Computed values

* hexagonal Sc2In [P-62m, #189]: r2SCAN meta-GGA absorption of a small sphere in water (400 to 700 nm) 21 μm²/μm³, absorption of a small sphere in water (700 to 1350 nm) 5.4 μm²/μm³